Simulation summary

r2SCAN gives a (0001)-oriented surface of metallic rhodium (space group R-3m) (6.5 Å thick film) a surface energy of 2.12 J m-2.
r2SCAN gives Ba2MoO5 (space group Pna21) a position of the strongest Raman peak of 814 cm⁻¹, a percentage of the total Raman spectral area in the strongest line of 16, a scattering efficiency of the strongest Raman line of 270 ×10⁻⁹ per cm per sr, a total Raman efficiency S_tot of 1700 ×10⁻⁹ per cm per sr and an average electronic dielectric constant of 4.29.